## SmBiAl$_{2}$Mo$_{2}$O$_{12}$ in P$\bar{3}$, #147
r2SCAN+U results
density: 6.06 g/cm³
energy above competing phases: 75 meV/atom

## BaGaIrO$_{6}$ in P312, #149
DFT (r2SCAN) results
nearest neighbours (Ir–O): 1.90 Å
nearest neighbours (Ga–O): 1.98 Å
nearest neighbours (Ba–O): 2.69 Å

## ordered Cd$_{0.5}$Zn$_{0.5}$Se$_{0.5}$S$_{0.5}$ in P3m1, #156, holes
HSE06 + SOC results
highest power factor over relaxation time (with a coefficient of at least 100 microvolt per K, 300 K): 3.9 ×10¹⁰ W/(m K² s)
highest power factor over relaxation time (with a coefficient of at least 100 microvolt per K, 600 K): 14 ×10¹⁰ W/(m K² s)

## a-(Al$_{2}$O$_{3}$)$_{0.72}$(La$_{2}$O$_{3}$)$_{0.28}$
r2SCAN+rVV10 results
remark: a learned potential made the glass; this method failed its lab check; its conductivities tend to be low
Allen-Feldman thermal conductivity (600 K): 1.17 W/(m K)

## ordered SrMg$_{0.5}$Cd$_{0.5}$Al$_{4}$ in Immm, #71
DFT (PBEsol) results
density: 3.337 g/cm³
mean distance to the nearest neighbour: 2.851 Å
lattice constant a: 4.662 Å
lattice constant b: 8.004 Å
lattice constant c: 14.08 Å
mean distance from Mg to its 12 nearest neighbours: 3.043 Å

## ordered Mg$_{0.25}$Hg$_{0.75}$O in Cmmm, #65
DFT (PBEsol) results
formation energy: -0.8 eV per atom

## VIn$_{3}$O$_{4}$Cl$_{4}$ in Fmm2, #42
r2SCAN+D3(BJ) results
lowest optical phonon at the zone centre (negative if imaginary): 77.66 cm⁻¹

## MgNi$_{4}$O$_{8}$ in R$\bar{3}$m, #166
r2SCAN+U results
field gradient Vzz (Mg): 0.72 ×10²¹ V/m²
field gradient's asymmetry (Mg): 0.00
quadrupole coupling size (Mg): 3.49 MHz
highest NQR line (Mg): 1.05 MHz

## tribarium tungstate in C2/m, #12, electrons
HSE06 + SOC results
highest power factor over relaxation time (with a coefficient of at least 100 microvolt per K, 300 K): 5.0 ×10¹⁰ W/(m K² s)

## Mg$_{3}$In$_{2}$F$_{8}$ in C2/m, #12, holes
r2SCAN + SOC results
highest power factor over relaxation time (300 K): 7.8 ×10¹⁰ W/(m K² s)
highest power factor over relaxation time (600 K): 17 ×10¹⁰ W/(m K² s)
highest power factor over relaxation time (900 K): 24 ×10¹⁰ W/(m K² s)

## Na$_{2}$AgSbCl$_{6}$ in R3, #146
r2SCAN+rVV10 results
energy above hull: 30 meV/atom
cohesive energy: 3.01 eV/atom
density: 3.22 g/cm³
formation energy with spin-orbit coupling: -1.398 eV/atom

## silver carbonate in P2$_{1}$/m, #11, point defect Va$_{C}^{×}$, C-rich
DFT (r2SCAN) results
formation energy: 6.5 eV